DFT results

DFT-r2SCAN run on CaPt2SnSb (space group P21/m) finished: average volume of calcium atoms by Bader partitioning = 14.8 Å³, average volume of platinum atoms by Bader partitioning = 26.4 Å³, average volume of tin atoms by Bader partitioning = 21.4 Å³, average volume of antimony atoms by Bader partitioning = 22.9 Å³
r2SCAN+rVV10 run on GeTe (space group R3̄m) finished: average volume of germanium atoms by Bader partitioning = 19.7 Å³, average volume of tellurium atoms by Bader partitioning = 37.3 Å³
DFT-r2SCAN run on BaSi₄O₉ (space group P321) finished: average volume of barium atoms by Bader partitioning = 24.6 Å³, average volume of silicon atoms by Bader partitioning = 2.7 Å³, average volume of oxygen atoms by Bader partitioning = 14.3 Å³
r2SCAN+rVV10 run on Tl₂HgSnSe₄ (space group I4̄2m) finished: average volume of thallium atoms by Bader partitioning = 27.9 Å³, average volume of mercury atoms by Bader partitioning = 24.3 Å³, average volume of tin atoms by Bader partitioning = 19.6 Å³, average volume of selenium atoms by Bader partitioning = 30.9 Å³
DFT-r2SCAN run on K₄Sr(CN₂)₃ (space group Im3̄m) finished: average volume of potassium atoms by Bader partitioning = 19.1 Å³, average volume of strontium atoms by Bader partitioning = 17.1 Å³, average volume of carbon atoms by Bader partitioning = 8.2 Å³, average volume of nitrogen atoms by Bader partitioning = 19.5 Å³
r2SCAN+rVV10 run on CsBi₂Br₇ (space group P1̄) finished: average volume of cesium atoms by Bader partitioning = 39.7 Å³, average volume of bismuth atoms by Bader partitioning = 22.5 Å³, average volume of bromine atoms by Bader partitioning = 38.9 Å³
DFT-r2SCAN run on TaCoRhGa (space group F4̄3m) finished: average volume of tantalum atoms by Bader partitioning = 13.3 Å³, average volume of cobalt atoms by Bader partitioning = 12.6 Å³, average volume of rhodium atoms by Bader partitioning = 17.9 Å³, average volume of gallium atoms by Bader partitioning = 12.7 Å³
DFT-r2SCAN run on dhcp Co finished: average volume of cobalt atoms by Bader partitioning = 10.7 Å³
DFT-r2SCAN run on MgMn₆As₄ (space group P6̄m2) finished: average volume of magnesium atoms by Bader partitioning = 6.7 Å³, average volume of manganese atoms by Bader partitioning = 12.9 Å³, average volume of arsenic atoms by Bader partitioning = 24.2 Å³
DFT-r2SCAN run on AlTa₄Se₈ (space group F4̄3m) finished: average volume of aluminum atoms by Bader partitioning = 6.8 Å³, average volume of tantalum atoms by Bader partitioning = 14.4 Å³, average volume of selenium atoms by Bader partitioning = 27.5 Å³
DFT-r2SCAN run on RuCu2Zn8 (space group C2/m) finished: average volume of ruthenium atoms by Bader partitioning = 17.5 Å³, average volume of copper atoms by Bader partitioning = 13.1 Å³, average volume of zinc atoms by Bader partitioning = 12.7 Å³
r2SCAN+rVV10 run on BaSr₂Ni (space group Cmcm) finished: average volume of barium atoms by Bader partitioning = 41.6 Å³, average volume of strontium atoms by Bader partitioning = 36.4 Å³, average volume of nickel atoms by Bader partitioning = 43.9 Å³